Calculated properties

1. YCoW2O8 (space group P2), O_{i}: r2SCAN+U volume occupied by a single inserted O atom 4.2 Å³, change in the cell's net magnetic moment due to a single oxygen interstitial 0.00 Bohr magnetons, magnitude of the relaxation volume of a single O interstitial 4.19 Å³